Calculated properties

According to HSE06, KSr2LaTe4 (space group P2/m) has a calculated smallest valence-to-conduction band separation at the same k-point of 1.65 eV, a calculated electronic band gap Eg with SOC included of 1.37 eV and a calculated lowest direct bandgap including spin-orbit interaction of 1.37 eV.
According to HSE06, Bi6GaNb3O18 (space group P1) has a calculated smallest valence-to-conduction band separation at the same k-point of 3.82 eV, a calculated electronic band gap Eg with SOC included of 3.61 eV and a calculated lowest direct bandgap including spin-orbit interaction of 3.78 eV.
At the GW (G0W0@r²SCAN) level, Ba3V2O7 (space group I4/mmm) shows a calculated smallest valence-to-conduction band separation at the same k-point of 1.44 eV, a calculated electronic band gap Eg with SOC included of 1.34 eV, a quasiparticle weight at the valence band maximum of 0.69 and a quasiparticle renormalization factor Z at the CBM of 0.70.
According to HSE06, Na3Nd2AcTe6 (space group C2/m) (remark: 4f levels left out) has a calculated smallest valence-to-conduction band separation at the same k-point of 2.36 eV, a calculated electronic band gap Eg with SOC included of 1.66 eV and a calculated lowest direct bandgap including spin-orbit interaction of 2.25 eV.
According to HSE06, CaPd2F11 (space group I4/mcm) has a calculated smallest valence-to-conduction band separation at the same k-point of 0.20 eV.
At the r²SCAN+U+rVV10 level, NaTl2CrBr6 (space group P21/c) shows a calculated smallest valence-to-conduction band separation at the same k-point of 1.67 eV and a calculated electronic band gap Eg with SOC included of 1.48 eV.
At the HSE06 level, MgAs2O6 (space group P-31m) shows a calculated smallest valence-to-conduction band separation at the same k-point of 5.61 eV, a density of 5.02 g/cm3 and an energy above the convex hull of competing phases of -38 meV/atom.
At the HSE06 level, Gd(OH)2Cl (space group Pnma) shows a calculated smallest valence-to-conduction band separation at the same k-point of 6.12 eV.
According to HSE06, Na2Sr3PuO6 (space group C2/m) has a calculated smallest valence-to-conduction band separation at the same k-point of 3.52 eV.
At the HSE06 level, Ag2HgGeSe3S (space group Cm) shows a calculated smallest valence-to-conduction band separation at the same k-point of 0.83 eV and a calculated electronic band gap Eg with SOC included of 0.80 eV.
According to HSE06, InCrVF6 (space group P312) has a calculated smallest valence-to-conduction band separation at the same k-point of 2.44 eV.
According to B3LYP, lanthanum oxytelluride (space group I4/mmm) (on the r2SCAN structure) has a calculated smallest valence-to-conduction band separation at the same k-point of 3.55 eV.